Simulation summary

crystal & symmetry & system & method & remark & result & lab value \\
\hline
tetragonal Cd3SiO5 & P4/nmm & silicon self-interstitial & r2SCAN with HSE06 band edges & further charges may be stable & transition level above valence band (+2/+1) 2.45 eV; transition level below conduction band (+2/+1) 0.07 eV; transition level above valence band (+1/0) 2.50 eV; transition level below conduction band (+1/0) 0.02 eV & - \\
TiCr5 & C2/m & - & DFT (PBEsol) & - & density of states within about 0.2 eV of the Fermi level 0.645 states/eV per atom & - \\
trigonal Nb4V2C3 & P31m & - & SevenNet-l3i5 (machine-learned potential) & - & energy of formation -0.41 eV/atom & - \\
monoclinic MgCoP4O12 & C2/c & absolute temperature 300 K & r2SCAN+U & - & isochoric heat capacity 2.20 MJ/(m³ K) & - \\
orthorhombic CsZnAmTe3 & Cmcm & - & r2SCAN+rVV10 & - & energy of formation -1.16 eV/atom & - \\
MoSeS & P-3m1 & Nb on Mo's site, in the growth that favours it most & r2SCAN+rVV10 with HSE06 band edges & - & formation energy with Fermi level in mid gap -0.30 eV & - \\
tetragonal La2Ag4GaAl3 & P-4m2 & - & DFT (r2SCAN) & metallic, and in good metals electrons carry most of the heat & bulk over shear modulus 2.60; longitudinal sound speed 4.30 km/s; transverse sound speed 2.17 km/s; mean sound speed 2.43 km/s; Debye temperature 261 K; minimum lattice thermal conductivity 0.62 W/(m K) & - \\
orthorhombic Hf2ZrNiCu2Ga3 & Amm2 & - & DFT (r2SCAN) & - & electrons per atom (filled shells, Hf 5d) 3.1; band centre from the Fermi level (filled shells, Hf 5d) -2.28 eV; electrons per atom (filled shells, Zr 4d) 3.1; band centre from the Fermi level (filled shells, Zr 4d) -2.09 eV; electrons per atom (filled shells, Ni 3d) 8.8; band centre from the Fermi level (filled shells, Ni 3d) -2.32 eV & - \\
tetragonal ZrTaN & P4/nmm & - & DFT (r2SCAN) & - & colour CIELAB (L*) 78; colour CIELAB (a*) 0.00; colour CIELAB (b*) 14; colour CIELAB (C*) 14 & - \\
cubic Ir2Si & Fm-3m & - & DFT (r2SCAN) & - & permittivity at 633 nm (ε1) -12; permittivity at 633 nm (ε2) 8.2 & - \\
hexagonal Sc10Ge3Sb3 & P-62m & - & DFT (r2SCAN) & - & interband ε2 (0.5 eV) 42; interband ε2 (0.75 eV) 26; interband ε2 (1 eV) 17; interband ε2 (1.25 eV) 14; interband ε2 (1.5 eV) 19; interband ε2 (2 eV) 16 & - \\
tetragonal Mo2Ni9Zn & P4/mmm & - & DFT (r2SCAN) & - & plasma frequency 2.52 eV; rms Fermi velocity 1.68 ×10⁵ m/s; resistivity times mean free path 15.9 ×10⁻¹⁶ Ω m²; lowest plasma frequency 2.04 eV; highest plasma frequency 2.73 eV; resistivity times mean free path along best axis 13.3 ×10⁻¹⁶ Ω m² & - \\
hexagonal CaHg3 & P63/mmc & - & DFT (r2SCAN) & - & calculated band gap 0.00 eV & band gap 0 eV (hP8 (Ni3Sn type), a metal, no gap) \\
orthorhombic ScTi3 & Pmmn & neutral antisite scandium on the titanium sublattice (site 1 of 2), supercell size: 32 atoms & DFT (r2SCAN) & - & density of states within about 0.4 eV of the Fermi level 1.145 states/eV per atom & - \\
monoclinic BaZr(AsO4)2 & C2/m & p-type carriers & HSE06+SOC & - & Seebeck coefficient at 600 K (doping 1e+18 per cm³) 794 μV/K; Seebeck coefficient at 600 K (doping 1e+19 per cm³) 595 μV/K; Seebeck coefficient at 600 K (doping 1e+20 per cm³) 397 μV/K; Seebeck coefficient at 600 K (doping 1e+21 per cm³) 202 μV/K & - \\
monoclinic CaBiCuS3 & P21/m & (100)-oriented surface, terminated by Cu over S, from the bulk band edges & DFT (r2SCAN) & - & surface ionization energy 4.52 eV & - \\